1. Sc5Pd2H6 (#139): DFT (r2SCAN) ρ_calc 4.84 g/cm³, decomposition energy (negative if stable) 7 meV per atom, E_coh per atom 4.05 eV/atom, density of states at the Fermi energy 0.35 per eV per atom
2. Nb2MoO6 (#136): DFT (r2SCAN) ρ_calc 5.96 g/cm³, decomposition energy (negative if stable) 46 meV per atom, E_coh per atom 6.50 eV/atom
3. Ni3Pd11Sb2 (#12): DFT (r2SCAN) ρ_calc 11.15 g/cm³, decomposition energy (negative if stable) 47 meV per atom, E_coh per atom 4.20 eV/atom
4. SrFe7Sc15InS32 (#160): DFT (r2SCAN) ρ_calc 3.20 g/cm³, decomposition energy (negative if stable) 48 meV per atom, E_coh per atom 5.11 eV/atom
5. Cr3Rh7 (#38): DFT (r2SCAN) ρ_calc 10.76 g/cm³, decomposition energy (negative if stable) 51 meV per atom, E_coh per atom 4.94 eV/atom, density of states at the Fermi energy 0.91 per eV per atom
6. Zr3GeO8 (#121): DFT (r2SCAN) ρ_calc 5.97 g/cm³, decomposition energy (negative if stable) 2 meV per atom, E_coh per atom 6.91 eV/atom
7. TiCr6Mn2 (#12): DFT (r2SCAN) ρ_calc 6.42 g/cm³
8. Ga4AlAs5 (R3m): r²SCAN+rVV10 ρ_calc 5.01 g/cm³, decomposition energy (negative if stable) 1 meV per atom, E_coh per atom 3.59 eV/atom